According to r2SCAN, Nb4Fe4Si7 (I4/mmm) has a bulk modulus B_0 of 192 GPa. According to r2SCAN, tetragonal Cs3Cd2F7 (I4/mmm) has a bulk modulus B_0 of 46 GPa. According to r2SCAN, monoclinic GdCu2O4 (C2/c) has a bulk modulus B_0 of 172 GPa. According to r2SCAN+U, CaMn2O2(PO4)2 (Fddd) has a bulk modulus B_0 of 142 GPa.